Simulation summary

Calculations on HfS2Br2 (P-1) with PET-MAD-S 1.6+D3(BJ) (machine-learned potential) yield a formation energy per atom of -1.51 eV/atom.
Calculations on CrRuPt2 (P4/mmm) with r2SCAN + SOC yield a Cr orbital magnetic moment (spin quantization axis along c) of 0.043 μ_B and a m_L(Cr) with spins along the a direction of 0.058 μ_B.
With DFT (r2SCAN), we obtain for Al10Ta (Fd-3m) a modulus of rigidity (G) of 47.1 GPa, a Young's modulus E of 121 GPa, a ν of 0.29, a calculated density of 3.85 g/cm³, a hydrostatic bulk modulus of 95.0 GPa and a Ranganathan–Ostoja-Starzewski anisotropy index of 1.5.
Calculations on C14 Os2Y with DFT (r2SCAN) yield a bandgap calculated with spin–orbit coupling (SOC) of 0.00 eV. Experimentally, it has a band gap of 0 eV (C14, a metal, no gap).
With hybrid DFT (HSE06), we obtain for cesium silicofluoride (Fm-3m) a calculated electronic band gap of 9.33 eV.
With PET-OMat-S (machine-learned potential), we obtain for InPtTi (P6_3/mmc) a frequency of the lowest Γ-point optical mode (negative values denote imaginary frequencies) of 62.44 cm^-1.
Calculations on GdAgRb2Cl6 (Fm-3m) with r2SCAN+rVV10 yield a formation energy per atom of -2.14 eV/atom.
With r2SCAN+rVV10, we obtain for K6AuI5 (C2/m) an energy above the ground-state hull of 27 meV atom⁻¹, a cohesion energy of 2.81 eV/atom, a calculated density of 3.53 g/cm³ and a formation energy per atom including spin-orbit coupling of -1.405 eV/atom.